Computed values

Formula; Symmetry; Method; Result
tetragonal BaAgS2; P4/mmm, #123; DFT (r2SCAN); "unit cell volume 104.6 Å³; number of atoms in the cell 4"
trigonal Ta5SiC6; P31m, #157; DFT (LDA); unit cell volume (Z = 1) 146.3 Å³
tetragonal Cu4Sb; I4/m, #87; HSE12; "unit cell volume (10 atoms) 142.2 Å³; volume per atom 14.22 Å³"
CdSnGePAs; P1; hybrid DFT (HSE06); "unit cell volume (Z = 1) 120.4 Å³; volume per atom 24.08 Å³"